Simulation summary

[r2SCAN+rVV10] W0.75Mo0.25Se2/WS2 bilayer: binding energy = 17.7 meV/Å², spacing = 3.45 Å, interface dipole = -0.0249 eV